First-principles data

| crystal | symmetry | system | functional | remark | result |
|---|---|---|---|---|---|
| Ag2HgNpO6 | P-1 | - | r2SCAN meta-GGA | - | mean Ag Bader volume 18.2 Å³; mean Hg Bader volume 24.0 Å³; mean Np Bader volume 13.6 Å³; mean O Bader volume 13.8 Å³ |
| TaBSe | R-3m | - | r²SCAN+rVV10 | - | interband contribution to ε_2 at 3 eV 14; interband contribution to ε_2 at 5 eV 13 |
| CaMnRhAs2 | I-4m2 | - | r2SCAN meta-GGA | - | bulk modulus B 72 GPa |
| C12H12Ag2N8Zn | P-421c | - | r²SCAN+rVV10 | - | √⟨u²⟩ per Cartesian component for Ag at 0 K 0.048 Å; √⟨u²⟩ per Cartesian component for Zn at 0 K 0.046 Å; √⟨u²⟩ per Cartesian component for C at 0 K 0.068 Å; √⟨u²⟩ per Cartesian component for N at 0 K 0.065 Å; √⟨u²⟩ per Cartesian component for H at 0 K 0.142 Å |
| ordered Rb0.5K0.5O3 | C2/m | - | MACE-MPA-0 (machine-learned potential) | doubtful: it relaxed to a cell whose proportions differ from the given one's by over 8% | formation energy -0.87 eV/atom |
| C11H19Cl2NO3RuS2 | P-1 | - | r²SCAN+rVV10 | - | C 2p orbital occupancy per atom 2.8; DOS-weighted average of E − E_VBM over occupied C 2p states -5.82 eV; O 2p orbital occupancy per atom 4.7; DOS-weighted average of E − E_VBM over occupied O 2p states -4.27 eV; S 3p orbital occupancy per atom 2.5; DOS-weighted average of E − E_VBM over occupied S 3p states -6.49 eV |
| ordered Ga0.5Al0.5P | R3m | substitutional O impurity at the P site, 3a position with (x, y, z) = (0, 0, 0.12) | HSE06 hybrid DFT | - | donor level (+/0) above E_v 1.58 eV; donor level (+/0) below E_c 0.68 eV; acceptor level (0/-) above E_v 1.66 eV; acceptor level (0/-) below E_c 0.60 eV |
| C40 tantalum digermanide | - | Ga at infinite dilution | r2SCAN meta-GGA | it replaces Ge; with a chemical potential of 0.0 eV for the replaced atom | solution enthalpy referenced to the pure solute element -0.29 eV |
| Ba4BiSb3O10 | P1 | - | r2SCAN meta-GGA | - | static ε_r 21.9 |
| TiSnNbO6 | P-31c | - | HSE06 hybrid DFT | - | theoretical E_g (with SOC) 0.00 eV |
| ordered Sr0.8Ca0.2O(310) | I4/m | top layer Sr4CaO5, then Sr4CaO5, from the bulk band edges | HSE06 hybrid DFT | - | E_vac − E_VBM 4.64 eV |
| Ta4Co2C | Fd-3m | - | r2SCAN meta-GGA | - | bulk modulus B 246 GPa |